Calculated properties

Crystal	Space group	System	Theory	Result
Cs2Rb2PtO4	C2/m	-	r2SCAN	mean Bader basin volume (Cs) 33.8 Å³; mean Bader basin volume (Rb) 25.8 Å³; mean Bader basin volume (Pt) 20.2 Å³; mean Bader basin volume (O) 16.2 Å³
monoclinic C$_{4}$H$_{6}$	C2/m	-1.5% (001) biaxial strain	HISS	electron effective mass 0.64 m_e
TiV5Sn2	P-4m2	-	r2SCAN	unscreened plasma energy of free electrons 1.62 eV; lowest plasmon 17.66 eV; sunlight absorbed by an opaque piece 44 %; daylight through a 10 nm film 19 %; mean interband ε2 from 800 to 2500 nm 37
orthorhombic Zn$_{2}$NBr	Pna2$_{1}$	-	r2SCAN	formation energy -0.56 eV/atom